Hf3C2O (C2/m)
functional: r²SCAN
conventional cell volume (24 atoms): 293.2 Å³
volume per atom: 12.22 Å³

Ga8NAs4Sb3 (R3m)
functional: PET-OMat-S (machine-learned potential)
volume of the conventional unit cell (hexagonal axes, Z = 3): 1182 Å³
volume per atom: 24.61 Å³

AlInNa2Te4 (I-4)
functional: HSE06
conventional cell volume: 580.0 Å³
number of formula units Z: 2

FePt (P-6m2)
functional: EAM (force field)
volume of the unit cell (2 atoms): 24.82 Å³
volume per atom: 12.41 Å³

Ga4TiO8 (C2/m)
functional: r²SCAN
cell volume V: 292.3 Å³
number of atoms in the cell: 26
volume per atom: 11.24 Å³

Bi2Os (Pnnm)
functional: GGA-PBEsol
unit cell volume: 143.1 Å³
number of atoms in the cell: 6

GeSi3O8 (C2/m)
functional: LDA
cell volume V: 193.7 Å³
number of atoms in the cell: 24

CuAuCsCl3 (Ama2)
functional: GGA-PBE
volume of the unit cell (Z = 4): 767.4 Å³

AlGa3As4 (P3m1)
functional: GGA-PBEsol
unit cell volume: 181.6 Å³
number of formula units Z: 1

Ni3Mn2CoMo6 (P4mm)
functional: GGA-PBEsol
cell volume (12 atoms): 155.1 Å³

In2Ge3N4 (P-3m1)
functional: r²SCAN
cell volume: 137.6 Å³
number of atoms in the cell: 9

Cd3MgO4 (Cm)
functional: GGA-PBE
unit cell volume: 250.1 Å³
number of formula units Z: 2

BaSrTi2O6 (P4mm)
functional: CHGNet 0.3.0 (machine-learned potential)
unit cell volume: 129.1 Å³
number of atoms in the cell: 10

h-BN
functional: rev-vdW-DF2
unit cell volume: 35.91 Å³
number of atoms in the cell: 4

AuTlS2 (P4/mbm)
functional: r²SCAN
cell volume (8 atoms): 201.6 Å³
volume per atom: 25.20 Å³

Si2SO3 (C2)
functional: MACE-MPA-0 (machine-learned potential)
volume of the conventional unit cell: 198.5 Å³
number of atoms in the cell: 12